According to r2SCAN+D3(BJ), Ag1 K2 O2 Rb1 [I4/mmm] has a ΔEf of -1.09 eV/atom.